{"compound": "Hf4In2Na3N8F", "space_group": "P-3m1", "method": "r2SCAN, harmonic, at constant volume", "molar heat capacity at constant volume at 298 K (harmonic, r²SCAN) [J/(mol K)]": 362}